Calculations on interstitial Be in Sc2GeN (P63/mmc) with DFT-PBEsol yield a Be–host binding energy for a single guest atom of -0.56 eV, a volume occupied by a single inserted Be atom of 5.8 Å³ and a Δμ$_{tot}$ of the cell upon incorporation of a single Be atom of 0.00 μB.